Computed values

## NbMoSi (Pnma)
PET-OMAD-S (machine-learned potential) results
volume of the unit cell: 183.0 Å³
number of atoms in the cell: 12

## La8As3NS3 (R-3m)
DFT-r2SCAN results
volume of the unit cell (hexagonal axes): 1273 Å³
number of atoms in the cell: 45
volume per atom: 28.30 Å³